Simulation summary

| formula | symmetry | functional | result |
|---|---|---|---|
| Mn2Pd9As | P4/mmm | r²SCAN + spin-orbit coupling | magnetocrystalline anisotropy coefficient -0.16 MJ/m³; E<sub>MCA</sub> -0.088 meV per magnetic atom; spin magnetisation 0.64 T |
| Cr<sub>3</sub>IrN | Pm-3m | r²SCAN + spin-orbit coupling | magnetocrystalline anisotropy coefficient 3.76 MJ/m³; E<sub>MCA</sub> 0.46 meV per magnetic atom; anisotropy field 30 T; dimensionless magnetic hardness (κ) 6.99; theoretical maximum energy product 19 kJ/m³; spin magnetisation 0.31 T |
| CrMnGaC | P-3m1 | r²SCAN + spin-orbit coupling | magnetocrystalline anisotropy coefficient 0.57 MJ/m³; E<sub>MCA</sub> 0.081 meV per magnetic atom |
| Na<sub>2</sub>MgMn<sub>2</sub>O<sub>6</sub> | R-3 | r²SCAN + spin-orbit coupling | magnetocrystalline anisotropy coefficient 0.10 MJ/m³; E<sub>MCA</sub> 0.037 meV per magnetic atom; spin magnetisation 0.58 T |
| VMoPt<sub>2</sub> | Cmmm | r²SCAN + spin-orbit coupling | magnetocrystalline anisotropy coefficient 0.99 MJ/m³; E<sub>MCA</sub> 0.36 meV per magnetic atom |
| ZnMnN | Cm | r²SCAN + spin-orbit coupling | magnetocrystalline anisotropy coefficient 0.54 MJ/m³; E<sub>MCA</sub> 0.12 meV per magnetic atom |
| Fe<sub>2</sub>Pt<sub>5</sub> | C2/c | r²SCAN + spin-orbit coupling | magnetocrystalline anisotropy coefficient 4.09 MJ/m³; E<sub>MCA</sub> 1.3 meV per magnetic atom; dimensionless magnetic hardness (κ) 2.34; theoretical maximum energy product 187 kJ/m³; spin magnetisation 0.97 T |
| FePt<sub>2</sub> | Immm | r²SCAN + spin-orbit coupling | magnetocrystalline anisotropy coefficient 4.77 MJ/m³; E<sub>MCA</sub> 1.3 meV per magnetic atom; anisotropy field 11 T; dimensionless magnetic hardness (κ) 2.35; theoretical maximum energy product 216 kJ/m³; spin magnetisation 1.04 T |